{"compound": "(H3O)UVO6", "space_group": "P21/c", "method": "r²SCAN+rVV10", "min. optical phonon freq. [cm⁻¹]": 58, "highest phonon frequency at Γ with the non-analytical term correction [cm⁻¹]": 3344}